Simulation summary

Calculations on americium arsenate [I4_1/a] with r²SCAN yield a quadrupole coupling size (O) of 8.39 MHz and a highest NQR line (O) of 2.49 MHz. Calculations on Ba2Au3Sn4Ge [P-4m2] with r²SCAN yield a quadrupole coupling size (Ge) of 50.4 MHz and a highest NQR line (Ge) of 8.41 MHz. Calculations on LaNi2Au3 [P6/mmm] with r²SCAN yield a quadrupole coupling size (Ni) of 3.51 MHz and a highest NQR line (Ni) of 1.76 MHz. Calculations on BaSrCu2Sn4 [Amm2] with r²SCAN yield a quadrupole coupling size (Sr) of 11.0 MHz and a highest NQR line (Sr) of 1.79 MHz. Calculations on Y2FePdC [P4/mmm] with r²SCAN yield a quadrupole coupling size (Pd) of 68.1 MHz, a highest NQR line (Pd) of 20.4 MHz, a field gradient Vzz (C) of -2.25 ×10²¹ V/m² and a field gradient's asymmetry (C) of 0.00. Calculations on Nb2Fe5AlB2 [P4/mbm] with r²SCAN yield a quadrupole coupling size (Al) of 1.55 MHz, a highest NQR line (Al) of 0.465 MHz, a field gradient Vzz (B) of 0.13 ×10²¹ V/m², a field gradient's asymmetry (B) of 0.96, a quadrupole coupling size (B) of 0.131 MHz and a highest NQR line (B) of 0.075 MHz. Calculations on Rh2SbAs [P2_1/m] with r²SCAN yield a quadrupole coupling size (As) of 62.3 MHz and a highest NQR line (As) of 35.1 MHz. With r²SCAN, we obtain for MgZnGa4 [Pmmm] a quadrupole coupling size (Zn) of 6.60 MHz and a highest NQR line (Zn) of 1.82 MHz.